Simulation summary

Bi2FeTiO6 (Pm) was studied in r²SCAN+U, where its Neel temperature equals 6.4 K, its mean field temperature equals 12 K, its Curie Weiss temperature equals -10 K, its magnon bandwidth equals 1.6 meV, its fastest magnon speed equals 1.0 km/s and its slowest magnon speed equals 0.28 km/s.
Within r²SCAN+rVV10 with HSE06 band edges, P-1 HfZrO4(110) [baddeleyite (110)] on Pnma GaO2H(100) is found to have a valence offset (film less substrate) of 0.93 eV and a conduction offset (film less substrate) of 0.78 eV.
Y6Bi5Sb (C2/m) was studied in r²SCAN+rVV10, where its states at the Fermi level equals 0.12 per eV per atom.
Pt3Sn4 (R-3m) was studied in PBEsol+SOC, where its resistivity at 300 K (a) equals 13 μΩ cm and its resistivity at 300 K (c) equals 31 μΩ cm.
Au6CaSi2 (No. 123) was studied in DFT (r2SCAN), where its electrons per atom (filled shells, Au 5d) equals 9.7, its band centre from the Fermi level (filled shells, Au 5d) equals -4.82 eV, its electrons per atom (filled shells, Si 3p) equals 3.3 and its band centre from the Fermi level (filled shells, Si 3p) equals -4.20 eV.
Within DFT (r2SCAN), Ga8Mn4Ca (No. 139) is found to have a mean Bader basin volume (Ca) of 13.6 Å³, a mean Bader basin volume (Mn) of 13.5 Å³ and a mean Bader basin volume (Ga) of 17.9 Å³.
Within r²SCAN+rVV10, the (001) surface of Co2Ir (Cm) is found to have a surface energy of 2.8 J/m2.
Within r²SCAN+U, of the electrons alone, at long wavelengths, W2Ta2O11 (No. 5) is found to have a birefringence of 0.111 and a refractive index of 2.207.
CuBa2O2Br (No. 166) was studied in HSE06+BSE, where its binding energy of the lowest direct exciton equals 1.222 eV, its energy of the lowest bright exciton equals 2.748 eV and its refractive index at 589 nm with excitons equals 2.000.
Within DFT (r2SCAN), gamma′-PtFe3N is found to have a highest mode slope of 5.0 cm-1/GPa, a highest mode Gruneisen parameter of 1.62, a least Gruneisen parameter of modes from 50 cm-1 of 1.37 and a bulk modulus of 219 GPa.
Within hybrid DFT (HSE06), Sn4TiHf3O12 (No. 6) is found to have a volume of 14 Å³/atom.
ordered Sc0.5Al0.5N (No. 141) was studied in hybrid DFT (HSE06), where its computed band gap equals 2.1 eV.
Ca4Bi2O (I4/mmm) was studied in WC, where its mean electron effective mass equals 0.19 m_e.
RhMgSr (No. 62) was studied in DFT (r2SCAN), where its unscreened plasma energy of free electrons equals 3.10 eV, its least unscreened plasma energy over polarisations equals 2.83 eV, its lowest plasmon equals 6.83 eV, its plasmonic quality −ε1/ε2 at 633 nm equals 0.17, its sunlight absorbed by an opaque piece equals 42 % and its daylight through a 10 nm film equals 28 %.
Within DFT (r2SCAN), Ba(ClO4)2·3H2O (No. 176) is found to have an electron density of states mass of 0.55 m_e, an effective density of conduction states at 300 K of 1e+19 per cm³, a distance to the next conduction band of 0.91 eV, a hole mass of 8.7 m_e, a hole density of states mass of 13 m_e and an effective density of valence states at 300 K of 1.2e+21 per cm³.
Electron transport in ordered Mg0.25Zn0.75O (No. 8) was studied in HSE06+SOC, where its Seebeck coefficient at 900 K (doping 1e+18 per cm³) equals -476 μV/K, its Seebeck coefficient at 900 K (doping 1e+19 per cm³) equals -281 μV/K and its Seebeck coefficient at 900 K (doping 1e+20 per cm³) equals -113 μV/K.
InS (Pnnm) (at 600 K) was studied in DFT (r2SCAN), where its cubic forces at classical thermal displacements percent of harmonic equals 27, its four phonon percent of heat carrying phonons scattering equals 11 and its tunnelling percent of conductivity equals 4.
Within DFT (r2SCAN), Sc2CBi (No. 166) is found to have a mean Bader charge (Sc) of 1.63 e, a mean Bader charge (C) of -2.31 e and a mean Bader charge (Bi) of -0.95 e.
Within DFT (r2SCAN), Al3OsNb2 (No. 194) is found to have a shear modulus of 105 GPa and a Young's modulus of 266 GPa.
B19 MoIr (Pmma) (+1% biaxial strain in the (001) plane) was studied in DFT (PBEsol), where its longest distance from Ir to its first shell of neighbours equals 2.782 Å and its strain normal to the (001) plane equals -0.623 %.
Within DFT (r2SCAN), LiZnPO4·H2O (Pna21) (remark: signs depend on the cell's orientation) is found to have a Pockels coefficient (r42) of 0.73 pm/V, a Pockels coefficient (r23) of 0.68 pm/V, a Pockels coefficient (r13) of 0.65 pm/V, a Pockels coefficient (r33) of -0.57 pm/V and a Pockels coefficient (r51) of 0.50 pm/V.
A neutral Ni vacancy (next to 1 Ni and 11 Pt) in Pt13Ni3 (Amm2) (32-atom cell) was studied in hybrid DFT (HSE06) (remark: doubtful: the run may have ended in a false, metastable or unconverged electronic or spin state), where its density of states within about 0.4 eV of the Fermi level equals 0.625 states/eV per atom, its spin polarisation near the Fermi level equals -17.44 %, its net spin moment of the cell equals 14.84 μB and its largest spin moment on one atom equals 1.483 μB.
InPtPdZr (No. 216) was studied in DFT (r2SCAN), where its wavelength (dip in reflectance) equals 440 nm and its reflectance (dip in reflectance) equals 33 %.
the AuY10P5S4(110) surface (No. 123) was studied in DFT (r2SCAN), where its work function equals 2.9 eV.
the MoV2(110) surface (No. 139) (8.5 Å film) was studied in DFT (PBEsol), where its work function equals 4.8 eV.
Bi4Ba8O3 (No. 5) was studied in r²SCAN+rVV10, where its shear modulus equals 11 GPa and its Young's modulus equals 28 GPa.
Within r²SCAN+rVV10, KDy(C2O4)(SO4)·H2O (No. 14) (remark: 4f levels left out) is found to have an energy above hull of 14 meV/atom and a density of 3.68 g/cm³.
PbSn3Br8 (R-3m) was studied in r²SCAN+rVV10 shifted to the HSE06 gap, where its onset of direct absorption at 1 per μm equals 3.00 eV, its computed onset above band gap equals 0.28 eV, its onset of direct absorption at 10 per μm equals 3.66 eV, its direct absorption at 589 nm equals 0.00 per μm and its efficiency of an ideal solar cell 0.5 μm thick by direct absorption equals 4.5 %.
Within r²SCAN+rVV10, a TiSi2(010) (Cmcm)/LaNi2(100) (Fd-3m) stack is found to have a work of separation of 3.99 J/m², a shortest distance across of 2.21 Å and a contact potential of 1.81 eV.
single-layer PtSe2 supported on ZrSiTe was studied in r²SCAN+rVV10, where its unrelaxed work of separation equals 0.284 J/m², its spacing equals 3.452 Å, its work function of the contact equals 4.904 eV and its change of vacuum level on adding the sheet equals 0.171 eV.
In2Nb2Ti4C (No. 139) was studied in DFT (r2SCAN), where its shear modulus equals 73.1 GPa, its Young's modulus equals 188 GPa, its Poisson ratio equals 0.29, its density equals 6.87 g/cm³, its hydrostatic bulk modulus equals 147 GPa and its universal anisotropy index equals 0.28.
Within PBEsol+DMFT, MoMnGaC (P-3m1) is found to have a largest lasting moment of a d shell in the paramagnet of 1.875 μB and a largest instantaneous moment of a d shell of 2.561 μB.